Simulation summary

We ran DFT (r2SCAN) on TlGeF5 (C2/c) and found that its theoretical bandgap energy is 4.91 eV. When FrAtBrCl (R3m) is calculated with hybrid DFT (HSE06), the theoretical bandgap energy is 2.88 eV.